First-principles data

| Formula | Symmetry | Theory | Result |
|---|---|---|---|
| Pd5Sn7 | I4mm | SG4 | unit cell volume (Z = 2) 492.4 Å³ |
| orthorhombic Zr2Mn3P3 | Ama2 | DFT (PBE) | unit cell volume (32 atoms) 525.4 Å³; volume per atom 16.42 Å³ |
| full-Heusler HfNi2Sn | - | PET-OMat-S (machine-learned potential) | unit cell volume (Z = 4) 245.9 Å³ |
| tetragonal CaAuZn2Ge | I4mm | WC | unit cell volume 190.5 Å³; number of formula units Z 2 |
| tetragonal SnGeO4 | I4_1/a | rigid-ion Morse (force field) | unit cell volume 261.2 Å³; number of formula units Z 4 |
| tetragonal YRu2P2 | I4/mmm | r2SCAN meta-GGA | unit cell volume (10 atoms) 155.6 Å³; volume per atom 15.56 Å³ |
| orthorhombic Mo3Ru | Immm | PET-OMAD-S (machine-learned potential) | unit cell volume (Z = 2) 119.3 Å³ |
| Sn2O2Br | I4/mmm | r2SCAN+rVV10 | unit cell volume 182.2 Å³; number of formula units Z 2 |
| trigonal CuNb2S4 | P3m1 | r2SCAN+rVV10 | unit cell volume 124.2 Å³; number of formula units Z 1; volume per atom 17.75 Å³ |
| Pd2InAl | P4/mmm | r2SCAN meta-GGA | unit cell volume 63.32 Å³; number of formula units Z 1 |
| trigonal GaScBN3 | P3m1 | PET-MAD-S 1.6 (machine-learned potential) | unit cell volume (12 atoms) 127.5 Å³; volume per atom 10.63 Å³ |
| FrRbLuInI6 | F-43m | r2SCAN meta-GGA | unit cell volume (Z = 4) 1975 Å³ |